DFT-PBE run on Sn2Pd3RhGd2 (space group No. 224) finished: density = 10.26 g/cc, energy relative to competing phases = 40 meV/atom, cohesive energy per atom = 4.60 eV/atom, DOS at EF = 0.56 per eV per atom
DFT-r2SCAN run on BaFeH8 (space group P4/nmm) finished: density = 3.62 g/cc, energy relative to competing phases = 8 meV/atom, cohesive energy per atom = 2.78 eV/atom
DFT-r2SCAN run on TaNa3O4 (space group No. 13) finished: density = 5.42 g/cc, energy relative to competing phases = -95 meV/atom, cohesive energy per atom = 5.33 eV/atom
DFT-r2SCAN run on K2InAlTe4 (space group I-4) finished: density = 3.94 g/cc, cohesive energy per atom = 2.98 eV/atom
DFT-HSE06 run on RbInH (space group R-3m) finished: density = 3.86 g/cc, energy relative to competing phases = -9 meV/atom
DFT-r2SCAN run on Zn4Ag5Mg (space group No. 12) finished: density = 8.40 g/cc, energy relative to competing phases = 37 meV/atom, cohesive energy per atom = 2.25 eV/atom, DOS at EF = 0.27 per eV per atom
r2SCAN+rVV10 run on CsFeTe2 (space group I-4m2) finished: density = 5.26 g/cc, energy relative to competing phases = 80 meV/atom, cohesive energy per atom = 3.26 eV/atom
r2SCAN+rVV10 run on cubic perovskite EuLiH3 finished: density = 5.30 g/cc, energy relative to competing phases = -11 meV/atom, cohesive energy per atom = 2.84 eV/atom, DOS at EF = 0.05 per eV per atom